Calculated properties

Li<sub>2</sub>PdAu<sub>2</sub> in R-3m, #166 was studied in r2SCAN meta-GGA, where its cell volume (hexagonal axes) equals 228.2 Å³ and its number of formula units Z equals 3.
BaNdMn<sub>2</sub>O<sub>5</sub> in P4/mmm, #123 was studied in MACE-MPA-0 (machine-learned potential), where its cell volume equals 129.3 Å³ and its number of atoms in the cell equals 9.
Ge3Si5 in P3m1 was studied in DFT (PBE), where its cell volume equals 172.0 Å³ and its number of formula units Z equals 1.
Rh3Cu5 in Cmmm was studied in DFT (PBEsol), where its cell volume equals 197.5 Å³ and its number of atoms in the cell equals 16.
Within r²SCAN+rVV10, Cd<sub>2</sub>Ni(BF<sub>4</sub>)<sub>2</sub>F<sub>6</sub> in P-3, #147 is found to have a cell volume of 225.7 Å³, a number of formula units Z of 1 and a volume per atom of 11.88 Å³.
AgAlS2 in P42/m was studied in WC (remark: doubtful: it relaxed to a cell whose proportions differ from the given one's by over 8%), where its cell volume equals 194.8 Å³ and its number of formula units Z equals 2.
Within PET-OMAD-S (machine-learned potential), W<sub>3</sub>H<sub>8</sub> in Cmmm, #65 is found to have a cell volume of 178.9 Å³, a number of atoms in the cell of 22 and a volume per atom of 8.134 Å³.
TiNi<sub>2</sub>Si<sub>6</sub> in C2/m, #12 was studied in SevenNet-l3i5 (machine-learned potential) (remark: doubtful: it relaxed to a cell whose proportions differ from the given one's by over 8%), where its cell volume equals 257.1 Å³ and its number of atoms in the cell equals 18.
SrMg<sub>2</sub>PAs in P3m1, #156 was studied in HSE06 hybrid DFT, where its cell volume (Z = 1) equals 120.1 Å³.
LiScO2 in I41/amd was studied in PET-OMat-S (machine-learned potential), where its cell volume equals 166.2 Å³ and its number of atoms in the cell equals 16.
4H-germanium was studied in LAK, where its cell volume equals 194.1 Å³, its number of atoms in the cell equals 8 and its volume per atom equals 24.26 Å³.
TiSn<sub>3</sub>S<sub>4</sub>Se<sub>4</sub> in C2/m, #12 was studied in DFT-LDA, where its cell volume (Z = 2) equals 557.9 Å³.
Within r2SCAN meta-GGA, alpha-cobalt(II) iodide is found to have a cell volume of 97.68 Å³ and a number of formula units Z of 1.
CdPd<sub>5</sub>As in P4/mmm, #123 was studied in r2SCAN meta-GGA, where its cell volume (7 atoms) equals 112.9 Å³.
Sc2Co3Ga in R-3m was studied in PET-OMat-S (machine-learned potential), where its cell volume (hexagonal axes) equals 256.4 Å³ and its number of formula units Z equals 3.
Within PET-OMat-S (machine-learned potential), hafnium indium carbide MAX phase in P6<sub>3</sub>/mmc, #194 is found to have a cell volume of 142.2 Å³ and a number of formula units Z of 2.
Within r²SCAN+rVV10, TiNbMoSi in P4mm, #99 is found to have a cell volume of 62.70 Å³ and a number of formula units Z of 1.
Within r2SCAN meta-GGA, MgIn<sub>4</sub>GaO<sub>8</sub> in R3m, #160 is found to have a cell volume (hexagonal axes, Z = 3) of 541.6 Å³.
InGa<sub>2</sub>Sn<sub>3</sub> in I-4m2, #119 was studied in DFT-LDA, where its cell volume equals 280.1 Å³ and its number of formula units Z equals 2.
Within r²SCANh, beta-NbPt<sub>3</sub> is found to have a cell volume (Z = 4) of 248.2 Å³.
RuSbAs in P2<sub>1</sub>/c, #14 was studied in r2SCAN meta-GGA, where its cell volume (Z = 4) equals 229.3 Å³.
Pb2HgSnSe2S2 in Pm was studied in DFT (PBEsol), where its cell volume equals 610.2 Å³, its number of atoms in the cell equals 24 and its volume per atom equals 25.42 Å³.
Within DFT-LDA, InAl<sub>4</sub>Sb<sub>5</sub> in R3m, #160 is found to have a cell volume (hexagonal axes) of 881.9 Å³ and a number of formula units Z of 3.
Y<sub>5</sub>Al<sub>2</sub>Te in I4/mcm, #140 was studied in r2SCAN meta-GGA, where its cell volume (Z = 4) equals 872.3 Å³ and its volume per atom equals 27.26 Å³.
Within MS0, Sc2Pd2Pb in P4/mbm is found to have a cell volume (10 atoms) of 194.1 Å³ and a volume per atom of 19.41 Å³.
Hf<sub>6</sub>NiPt in Pm-3, #200 was studied in MS1, where its cell volume equals 149.7 Å³ and its number of atoms in the cell equals 8.
Na2ZnU2(C2O4)6·4H2O in P-1 was studied in r²SCAN+U, where its cell volume equals 585.1 Å³ and its number of formula units Z equals 1.
AgZn in P4/mmm, #123 was studied in PET-OMat-S (machine-learned potential) (remark: doubtful: it relaxed to a cell whose proportions differ from the given one's by over 8%), where its cell volume equals 32.30 Å³ and its number of formula units Z equals 1.
gamma-CuTi-type ZrAg was studied in PET-OMAD-S (machine-learned potential), where its cell volume equals 77.43 Å³ and its number of formula units Z equals 2.
Within r2SCAN meta-GGA, triclinic dicalcium phosphate in P1, #1 is found to have a cell volume of 309.4 Å³, a number of atoms in the cell of 28 and a volume per atom of 11.05 Å³.
Within r²SCAN+U, Ni5O8 in Imm2 is found to have a cell volume of 261.8 Å³ and a number of atoms in the cell of 26.
Within DFT (PBE), VMn2Sn in Ama2 (remark: doubtful) is found to have a cell volume of 234.1 Å³ and a number of atoms in the cell of 16.